Simulation summary

Formula & Symmetry & Method & Remark & Bulk modulus B0 [GPa] \\
\hline
ZnIrTe & F-43m & r2SCAN+rVV10 & - & 140 \\
BiAlPAs & Cc, No. 9 & DFT (r2SCAN) & - & 51 \\
ordered SrIn₁.₅Ga₀.₅ & Cm, No. 8 & DFT (r2SCAN) & - & 41 \\
Rb₂PO₃F & Pnma, No. 62 & DFT (r2SCAN) & - & 29 \\
NaScF₄ & P3₁, No. 144 & DFT (r2SCAN) & - & 66 \\
Cs₂HgSiTe₄ & Fddd, No. 70 & r2SCAN+rVV10 & - & 13 \\
HfPtGe & P-62m & PET-OMat-S (machine-learned potential) & doubtful: the cell is unstable against strain in DFT & 165 \\
ordered Mg₀.₂Zn₀.₈S & I-4, No. 82 & r2SCAN+rVV10 & - & 77 \\